First-principles data

Q: What does rVV10 give for a sheet of GeBiTe3 (P-31m) (4 layers)?
A: The cleavage energy is 0.4 J/m2.

Task: estimate the r2SCAN meta-GGA result for Be on BP (110).
Answer: interfacial energy 2.22 J/m2

Q: What does r2SCAN meta-GGA give for Ca12IrPb4 (Im-3m)?
A: The calculated energy gap is 0.0 eV.

Q: What does r2SCAN+rVV10 give for TlHgAuS2 (P2/c)?
A: The electron band mass is 0.33 mₑ.

Task: estimate the r2SCAN+rVV10 shifted to the HSE06 gap result for HfRuI6 (P-31m).
Answer: refractive index n (λ → ∞) 2.40, optical dielectric constant 5.75, 589 nm refractive index 2.59, zero-frequency electronic birefringence Δn(0) 0.259, optical birefringence at 589 nm 0.373 and optical absorption edge at 1 μm⁻¹ (direct transitions only) 2.73 eV

Task: estimate the r2SCAN+rVV10 shifted to the HSE06 gap result for C22H36N4O12 (P-1).
Answer: refractive index n (λ → ∞) 1.62, optical dielectric constant 2.63, 589 nm refractive index 1.64, zero-frequency electronic birefringence Δn(0) 0.234, optical birefringence at 589 nm 0.259 and Vd 37

Task: estimate the r2SCAN meta-GGA result for TaNi12Ga3 (P4/mmm).
Answer: ρ × λ (worst axis) 43.7 ×10⁻¹⁶ Ω m² and degree of spin polarization of the current 9 %

Task: estimate the PET-OMat-S (machine-learned potential) result for Ni2BC (Amm2) (3/3 superlattice) (remark: doubtful: the cell is unstable against strain in DFT).
Answer: G_Hill 63.14 GPa, VRH Young's modulus 172.6 GPa, Poisson's ratio νH in the Hill approximation 0.367, longitudinal wave speed cL in a polycrystal 6.516 km/s, transverse wave speed cT in a polycrystalline solid 2.989 km/s and θD from elastic constants 496.6 K

Task: estimate the r2SCAN+rVV10 result for Cs4SeF2 (Cmcm).
Answer: occupation n_5p per Cs atom 5.9, barycentre of the filled part of the Cs 5p band referenced to the valence band edge Ev -8.64 eV, occupation n_4p per Se atom 5.4, barycentre of the filled part of the Se 4p band referenced to the valence band edge Ev -0.39 eV, occupation n_2p per F atom 5.8 and barycentre of the filled part of the F 2p band referenced to the valence band edge Ev -3.69 eV

Task: estimate the r2SCAN meta-GGA result for PdPt2Sb2 (R-3m).
Answer: calculated energy gap 0.0 eV

Q: What does HSE06 with spin–orbit coupling give for orthorhombic PdS2 (Pbca)?
A: The undoped thermopower at 600 K with ∇T along a is -490 uV/K, the undoped thermopower at 900 K with ∇T along a is -341 uV/K, the undoped b-axis Seebeck coefficient at 600 K is -582 uV/K, the undoped b-axis Seebeck coefficient at 900 K is -405 uV/K, the Seebeck coefficient along c at zero doping and T = 600 K is 693 uV/K and the Seebeck coefficient along c at zero doping and T = 900 K is 531 uV/K.

Task: estimate the r2SCAN meta-GGA result for BaCa2LaAu (P4/mmm).
Answer: absorption cross section per unit volume of a small sphere in water from 400 to 700 nm 39 μm²/μm³ and absorption cross section per unit volume of a small sphere in water from 700 to 1350 nm 7.4 μm²/μm³

Task: estimate the r2SCAN+rVV10 result for tetragonal Si3Ge (110) [diamond structure (100)] on a tetragonal ZnSnP2 (100) substrate, fit 2.
Answer: smallest atom-to-atom distance between the two slabs 2.33 Å

Task: estimate the PET-OMat-S (machine-learned potential) result for Sc3ZrCu2 (P4/mmm) (-2.4% isotropic strain within the (001) plane).
Answer: minimum optical phonon frequency ω_min at the Γ point (imaginary modes negative) 91.45 cm⁻¹

Task: estimate the HSE06 hybrid DFT result for CsPtOsO6 (Imma).
Answer: calculated energy gap 0.0 eV

Task: estimate the r2SCAN+rVV10 result for cubic ZrN (100) on a cubic TiN (100) substrate.
Answer: interface separation energy 1.33 J/m2, shortest nearest-neighbour distance across the interface 2.28 Å and ΔΦ (ZrN relative to TiN) -0.602 eV

Task: estimate the r2SCAN+rVV10 result for ZrMo2O7 (Pnna).
Answer: density ρ 5.54 g/cm³, ΔE vs. competing phases 73 meV/atom, E_coh 6.35 eV per atom and electronic DOS g(EF) 0.23 per eV per atom

Q: What does r2SCAN meta-GGA give for the (110) face of Fe3Co4 (I4/mmm)?
A: The surface energy per unit area is 2.7 J/m2.

Task: estimate the r2SCAN meta-GGA result for In2SnTeO8 (Cmmm).
Answer: C11 439 GPa, C12 29.2 GPa, C13 158 GPa, C22 271 GPa, C23 112 GPa and C33 389 GPa

Task: estimate the r2SCAN meta-GGA result for the (103) surface of MnFeAl (P4/mmm).
Answer: surface energy per unit area 1.8 J/m2

Task: estimate the r2SCAN meta-GGA result for Ag2CrF8 (P-1).
Answer: largest local spin moment inside an integration sphere 1.41 Bohr magnetons

Q: What does r2SCAN+U give for Ag5Co2F12 (C2/m)?
A: The occupation n_4d per Ag atom is 9.8, the barycentre of the filled part of the Ag 4d band referenced to the valence band edge Ev is -1.44 eV, the occupation n_3d per Co atom is 6.7, the barycentre of the filled part of the Co 3d band referenced to the valence band edge Ev is -6.08 eV, the occupation n_2p per F atom is 5.7 and the barycentre of the filled part of the F 2p band referenced to the valence band edge Ev is -4.43 eV.

Q: What does r2SCAN+rVV10 shifted to the HSE06 gap give for YScSe3 (C2)?
A: The calculated offset of the absorption onset above the band gap is 0.94 eV, the optical absorption edge at 10 μm⁻¹ (direct transitions only) is 2.73 eV, the linear absorption coefficient (direct transitions, 589 nm) is 0.00 per μm and the η_max of an ideal 0.5 μm thick solar cell (direct transitions only) is 8.2 %.

Q: What does r2SCAN with HSE06 band edges give for La on Ge's site in La3CuGeS7 (P63) (in the growth that favours it most)?
A: The defect formation energy at mid-gap is 2.07 eV.